DFT results

Task: estimate the DFT (PBEsol) result for CdO (P63/mmc).
Answer: unit cell volume 61.16 Å³ and number of atoms in the cell 4

Task: estimate the PET-OMat-S (machine-learned potential) result for Ca2AgIn (P4/mmm).
Answer: unit cell volume (Z = 1) 108.9 Å³